Calculations on the Hf-Au-Al compound Hf<sub>2</sub>AuAl (space group I4/mmm) with DFT (LDA) yield a volume of the unit cell (8 atoms) of 143.0 Å³.
With DFT-PBEsol, we obtain for aluminum sulfide (Al<sub>3</sub>S<sub>4</sub>) (space group P-43m) a volume of the unit cell (7 atoms) of 137.9 Å³.
Calculations on barium copper gallium germanide (Ba<sub>2</sub>Cu<sub>4</sub>GaGe<sub>3</sub>) (space group P-4m2) with DFT-r2SCAN yield a volume of the unit cell (Z = 1) of 200.3 Å³.
Calculations on La2Ni2Zn15 (space group R-3m) with DFT-r2SCAN yield a volume of the unit cell (hexagonal axes) of 902.3 Å³ and a number of atoms in the cell of 57.
Calculations on K<sub>3</sub>Nb<sub>2</sub>AsSe<sub>11</sub> (space group Cc) with vdW-DF2 yield a volume of the unit cell (68 atoms) of 2116 Å³ and a volume per atom of 31.12 Å³.
With mBEEF, we obtain for magnesium zinc oxide (Mg<sub>5</sub>ZnO<sub>6</sub>) (space group P-4m2) a volume of the unit cell (12 atoms) of 172.8 Å³.
With DFT-PBEsol, we obtain for Ag<sub>2</sub>ScBO<sub>4</sub> (space group I-4) a volume of the unit cell (16 atoms) of 190.0 Å³.
With DFT-r2SCAN, we obtain for Ca<sub>10</sub>(O<sub>2</sub>)(PO<sub>4</sub>)<sub>6</sub> (space group P1) a volume of the unit cell (Z = 1) of 528.4 Å³.